Simulation summary

According to LDA, the Y-Ni-Al compound YNi4Al (space group Cmmm) has a conventional cell volume of 158.7 Å³ and a number of formula units Z of 2.
According to optB88-vdW, niobium selenide (Nb5Se2) (space group I4/mmm) has a cell volume V (14 atoms) of 272.9 Å³ and a volume per atom of 19.49 Å³.
According to r²SCAN, Fe5Ge2B (space group I4/mcm) has a unit cell volume (Z = 4) of 363.2 Å³.
According to GGA-PBEsol, the Ag-Al compound Ag3Al (space group Pmmn) has a cell volume (Z = 2) of 129.4 Å³.
According to GGA-PBE, lanthanum gold antimonide (La2Au7Sb3) (space group P321) has a unit-cell volume of 282.4 Å³ and a number of formula units Z of 1.
According to GGA-PBEsol, TiVPd4 (space group C2/m) (remark: doubtful: it relaxed to a cell whose proportions differ from the given one's by over 8%) has a unit-cell volume of 171.3 Å³ and a number of formula units Z of 2.
At the GFN1-xTB (tight binding) level, GaB5N3As3 (space group P-6m2) (remark: doubtful: it relaxed to a cell whose proportions differ from the given one's by over 8%) shows a volume of the conventional unit cell of 153.5 Å³, a number of atoms in the cell of 12 and a volume per atom of 12.79 Å³.
According to GGA-PBEsol, BCSc6 (space group P2/m) has a cell volume V (8 atoms) of 158.3 Å³ and a volume per atom of 19.79 Å³.